We ran r2SCAN on BeCN2 (Pmma, No. 51) and found that its unit cell volume is 75.76 Å³, its number of formula units Z is 2 and its volume per atom is 9.470 Å³.

When dimolybdenum trioxide (R-3c, No. 167) is calculated with r2SCAN+U, the unit cell volume (hexagonal axes, 30 atoms) is 361.2 Å³.

When 4H-carborundum is calculated with PBEsol+D3, the unit cell volume is 82.69 Å³, the number of atoms in the cell is 8 and the volume per atom is 10.34 Å³.

When CaMgB4 (P6/mmm) is calculated with r2SCAN, the unit cell volume (6 atoms) is 64.74 Å³ and the volume per atom is 10.79 Å³.

When β-brass (CuZn) is calculated with PBE, the unit cell volume is 26.11 Å³ and the number of atoms in the cell is 2.

We ran MACE-MPA-0+D3(BJ) (machine-learned potential) on TiMoZrHfO8 (P222, No. 16) and found that its unit cell volume (Z = 1) is 130.5 Å³.

When W4AlC3 (P63/mmc) is calculated with r2SCAN, the unit cell volume (16 atoms) is 187.7 Å³.

We ran PBE+U on ReFe2O6 (P42/mnm, No. 136) and found that its unit cell volume (18 atoms) is 197.5 Å³.

We ran rigid-ion Morse (force field) on strontium monoaluminate (P21/m, No. 11) and found that its unit cell volume is 155.1 Å³ and its number of formula units Z is 2.

When ZnPdNa2O4 (P2/m, No. 10) is calculated with vdW-DF, the unit cell volume (Z = 1) is 93.65 Å³.

When SnZr2N (R3m, No. 160) is calculated with PET-OMat-S (machine-learned potential), the unit cell volume (hexagonal axes, Z = 3) is 208.9 Å³.

We ran r2SCAN+rVV10 on Ba6Pt2AsI3 (C2/m) and found that its unit cell volume (24 atoms) is 939.4 Å³ and its volume per atom is 39.14 Å³.